DFT results

## Ba3Cu26O16 (barium copper oxide) (space group R32, No. 155)
r²SCAN+U results
unit-cell volume (hexagonal axes, Z = 3): 2024 Å³

## Zn2Ti3O8 (zinc titanium oxide) (space group P-1, No. 2)
PBE0 results
cell volume (Z = 2): 276.6 Å³